## orthorhombic Ba1 Cl8 Pb1 Sr2 (Pmmm)
r²SCAN+rVV10 results
cell volume V (12 atoms): 348.6 Å³

## orthorhombic Li5 Na1 O3 (Amm2)
DFT-r2SCAN results
cell volume V (Z = 2): 158.4 Å³
volume per atom: 8.800 Å³

## Bi6Cu3S10I (Pnma)
AM05 results
cell volume V (80 atoms): 1878 Å³
volume per atom: 23.48 Å³

## NaLaO2 (Pmmn)
DFT-r2SCAN results
cell volume V: 128.6 Å³
number of atoms in the cell: 8

## monoclinic As4 Ba3 Mg2 (C2/m)
GAM results
cell volume V (Z = 2): 565.5 Å³

## orthorhombic Ga2 S3 (Imm2)
WC results
cell volume V (Z = 2): 212.5 Å³
volume per atom: 21.25 Å³

## Ba2MgScSe5 (Cmc21)
r²SCAN+rVV10 results
cell volume V: 1009 Å³
number of atoms in the cell: 36

## hexagonal P1 Ti2 (P-62m)
SevenNet-0 (machine-learned potential) results
cell volume V: 132.8 Å³
number of atoms in the cell: 9

## cubic Ba4 Na1 O12 V3 (Im-3m)
PBE+U results
cell volume V (Z = 2): 533.6 Å³

## orthorhombic Hf1 Nb1 Si1 (Pnma)
DFT-r2SCAN results
cell volume V (Z = 4): 211.7 Å³

## trigonal P2 S3 Se3 Ti1 (P-3)
DFT-r2SCAN results
cell volume V: 468.9 Å³
number of atoms in the cell: 18
volume per atom: 26.05 Å³

## rhombohedral Hf1 Nb1 O4 (R-3m)
MACE-MPA-0 (machine-learned potential) results
cell volume V (hexagonal axes, Z = 3): 193.8 Å³
volume per atom: 10.77 Å³

## tetragonal Te4 Zr1 (P4/mcc)
BEEF-vdW results
cell volume V: 328.3 Å³
number of formula units Z: 2
volume per atom: 32.83 Å³

## Mg3Sb2 (P-3m1)
DFT-r2SCAN results
cell volume V (Z = 1): 130.4 Å³

## rhombohedral Al12 O33 W5 (R-3c)
DFT-r2SCAN results
cell volume V (hexagonal axes): 2763 Å³
number of atoms in the cell: 300

## cubic Ta1 Ti1 W2 (Fm-3m)
LAK results
cell volume V: 273.6 Å³
number of atoms in the cell: 16